Calculated properties

Task: estimate the PBE result for SrMn2Si2 (space group I4/mmm).
Answer: volume of the conventional unit cell (Z = 2) 178.1 Å³

Q: What does PBE+D3(BJ) give for BiSbSe2Te (space group C2/m)?
A: The conventional cell volume (Z = 4) is 579.2 Å³.

Task: estimate the PBEsol result for BaSr2S3 (space group Immm).
Answer: volume of the unit cell (12 atoms) 340.7 Å³

Q: What does PBEsol give for BaCdH2O2At2 (space group Cm)?
A: The unit cell volume (16 atoms) is 390.7 Å³ and the volume per atom is 24.42 Å³.